Task: estimate the HSE06 with spin-orbit coupling where it matters, averaged at 300 K, over all directions result for ordered Hg₀.₅Zn₀.₅O [#166].
Answer: HSE06 mean hole effective mass mh* 1.23 m₀